First-principles data

BaAg2SiSe2S2 (#5), valence-band holes by r2SCAN+SOC => Seebeck coefficient S at T = 600 K and doping concentration 1e+18 cm⁻³ 478 uV/K, Seebeck coefficient S at T = 600 K and doping concentration 1e+19 cm⁻³ 284 uV/K, Seebeck coefficient S at T = 600 K and doping concentration 1e+20 cm⁻³ 115 uV/K
AgAu5Zn4 (#123) by r²SCAN => interband ε_2 at 0.5 eV 67, interband ε_2 at 0.75 eV 39, interband ε_2 at 1 eV 22, interband ε_2 at 1.25 eV 15, interband ε_2 at 1.5 eV 7.4, interband ε_2 at 2 eV 6.8
Cu2Ge3O8 (#12), for T = 300 K by r²SCAN => median mean free path of heat-carrying phonons 63 nm, median group velocity of heat-carrying phonons 3.8 km s⁻¹, median phonon lifetime (heat-carrying modes) 14 ps
Cs2MgCl4 (#62) by r2SCAN+rVV10 => bulk modulus divided by modulus of rigidity 2.16, P-wave velocity V_P 2.79 km s⁻¹, sound velocity v_T (shear mode) 1.49 km s⁻¹, average sound velocity 1.67 km s⁻¹, characteristic Debye temperature Θ 154 K, minimum lattice thermal conductivity κ_min 0.31 W/(m K)